Calculated properties

Compound	Space group	Theory	Resistivity × MFP, worst axis [×10⁻¹⁶ Ω m²]
CaIrSrZn	R3m	r²SCAN+rVV10	16.3
Ga₂Y₃Zn	P-3m1	DFT-r2SCAN	24.4
MnPt₂	Cmcm	DFT-r2SCAN	19.8
Hf2N	P42/mnm	DFT-r2SCAN	24.2